Calculated properties

trigonal LiLuBeAs2 (space group P3m1, #156) | r2SCAN | heat of formation -0.94 eV/atom
cubic sodium hexafluorophosphate (NaPF6) (space group Fm-3m, #225) | r2SCAN | heat of formation -2.95 eV/atom
cubic ordered Mg0.25Cd0.75Se (space group P-43m, #215) | r2SCAN+rVV10 | heat of formation -0.91 eV/atom
hexagonal NbMo3N4 (space group P-6m2, #187) | r2SCAN | heat of formation -0.69 eV/atom
orthorhombic TaPdPt2 (space group Pmmn, #59) | r2SCAN | heat of formation -0.72 eV/atom
tetragonal YPt2Ga2 (space group I4/mmm, #139) | PBE | heat of formation -0.91 eV/atom
rhombohedral Fe3NiBeSi3 (space group R3, #146), spin-unpolarized | r2SCAN | heat of formation -0.22 eV/atom
hexagonal Pd6Al2Si (space group P-62m, #189) | r2SCAN | heat of formation -0.76 eV/atom